Computed values

With PBEsol+DMFT, we obtain for PdPtNi2GeSi (P4mm) (-2.4% uniaxial strain along [110]) a Sommerfeld coefficient γ of 2.766 mJ/(mol K²).

Calculations on cubic ScHfRuCo (F-43m) with PBEsol+DMFT yield a Sommerfeld coefficient γ of 4.872 mJ/(mol K²).

Calculations on tetragonal BaCuO2 (P4/mmm) with PBEsol+DMFT yield a Sommerfeld coefficient γ of 1.984 mJ/(mol K²).

With PBEsol+DMFT, we obtain for the (110) surface of IrCoAl2 (P4/mmm) (4.1 Å film) a Sommerfeld coefficient γ of 36.624 mJ/(mol K²).

Calculations on NbIn (R-3m) with PBEsol+DMFT yield a Sommerfeld coefficient γ of 4.008 mJ/(mol K²).

Calculations on rhombohedral Ta2PtTi3 (R-3m) with PBEsol+DMFT yield a Sommerfeld coefficient γ of 8.892 mJ/(mol K²).

With PBEsol+DMFT, we obtain for Zr2VS4Te2 (Cm) (+4.5% shear strain between [010] and [001]) a Sommerfeld coefficient γ of 39.420 mJ/(mol K²).

With PBEsol+DMFT, we obtain for monoclinic RhNi2Pt2 (C2/m) a Sommerfeld coefficient γ of 33.750 mJ/(mol K²).

With PBEsol+DMFT, we obtain for orthorhombic Zr4VMo5Ir2 (Amm2) ([100], [001] shear strain component = +2.4%) a Sommerfeld coefficient γ of 26.46 mJ/(mol K²).

Calculations on cubic TiV4W (F-43m) ((001) plane strained biaxially by -1%) with PBEsol+DMFT yield a Sommerfeld coefficient γ of 32.532 mJ/(mol K²).

With PBEsol+DMFT, we obtain for MgZr3Co4 (C2/m) a Sommerfeld coefficient γ of 38.560 mJ/(mol K²).

Calculations on the (110) surface of Co2Ni (I4/mmm) (3.4 Å film) with PBEsol+DMFT yield a Sommerfeld coefficient γ of 127.92 mJ/(mol K²).

With PBEsol+DMFT, we obtain for tetragonal La2Pd3CuSi4 (P-4m2) a Sommerfeld coefficient γ of 9.48 mJ/(mol K²).

With PBEsol+DMFT, we obtain for the (100) surface of CoAlGe (P4/nmm) (11.7 Å film) a Sommerfeld coefficient γ of 6.216 mJ/(mol K²).

Calculations on monoclinic Co2NiCu (P2_1/m) with PBEsol+DMFT yield a Sommerfeld coefficient γ of 74.96 mJ/(mol K²).

With PBEsol+DMFT, we obtain for monoclinic Pd3Ag8 (C2/m) a Sommerfeld coefficient γ of 6.39 mJ/(mol K²).